First-principles data

[PBEsol] AlB2-type scandium diboride: cell volume (3 atoms) = 29.56 Å³